Crystal & Space group & Method & Remark & Formation energy from the elements [eV/atom] & measured \\
\hline
Ca2P2O7 & C2/m, No. 12 & optB88-vdW & - & -2.90 & Ca2P2O7 (phase not stated): formation enthalpy -3338.8 kJ/mol (single crystal, 298 K) \\
ZrNiPdAl5 & I4mm & r2SCAN & - & -0.66 & - \\
Cu6S2Se & I4/mmm, No. 139 & r2SCAN+D3(BJ) & doubtful: it includes the strain energy of another functional's geometry & -0.11 & - \\
MgCu2HfTe4 & I-42m, No. 121 & WC & - & -0.25 & - \\